First-principles data

Calculations on CrPSe4 (C2/m) with r²SCAN+rVV10 yield a volume of the conventional unit cell of 563.5 Å³, a number of formula units Z of 4 and a volume per atom of 23.48 Å³.
With DFT-PBEsol, we obtain for HfTiGe2Si2 (F222) a volume of the conventional unit cell of 374.3 Å³, a number of atoms in the cell of 24 and a volume per atom of 15.60 Å³.
With r²SCAN+U, we obtain for Y4Ni3ZrO14 (Pmna) a volume of the conventional unit cell of 498.5 Å³, a number of formula units Z of 2 and a volume per atom of 11.33 Å³.
With DFT-r2SCAN, we obtain for MnFe6Ge6 (P6/mmm) a volume of the conventional unit cell (13 atoms) of 176.2 Å³.
With DFT-r2SCAN, we obtain for RbVBr6 (F-43m) a volume of the conventional unit cell (32 atoms) of 1119 Å³ and a volume per atom of 34.98 Å³.
Calculations on TiSi5Mo2Ru4 (I4/mmm) with r²SCAN+SOC yield a volume of the conventional unit cell of 314.9 Å³, a number of formula units Z of 2 and a volume per atom of 13.12 Å³.
With DFT-PBEsol, we obtain for Sr2Sb5As (Cm) a volume of the conventional unit cell of 497.9 Å³ and a number of formula units Z of 2.
Calculations on RuNi5Cu (P-6m2) with DFT-PBE yield a volume of the conventional unit cell (Z = 2) of 162.7 Å³.
Calculations on BeH2 (I-42d) with DFT (LDA) yield a volume of the conventional unit cell of 87.03 Å³ and a number of atoms in the cell of 12.
Calculations on In5HfN6 (C2/m) with DFT-PBEsol yield a volume of the conventional unit cell of 307.8 Å³ and a number of formula units Z of 2.
Calculations on HfTiZn4 (Pmmm) with DFT-PBEsol yield a volume of the conventional unit cell of 92.66 Å³ and a number of formula units Z of 1.
With DFT-PBE, we obtain for cubic CsCaBr3 a volume of the conventional unit cell (Z = 1) of 191.8 Å³ and a volume per atom of 38.36 Å³.